CuS2 in Pa-3, spin-orbit: if heavy | anisotropic Eliashberg theory in r2SCAN | anisotropic Migdal–Eliashberg critical temperature T_c (r²SCAN, SOC-corrected where applicable): 1.6 K